Calculated properties

At the HSE06+D3 level, orthorhombic Rb3Ti3O(PO4)3(P2O7) in Pca21 shows a volume of the conventional unit cell of 1676 Å³, a number of atoms in the cell of 124 and a volume per atom of 13.52 Å³.
According to r2SCAN, rhombohedral K4BaBi2 in R3m has a volume of the conventional unit cell (hexagonal axes, Z = 3) of 918.1 Å³.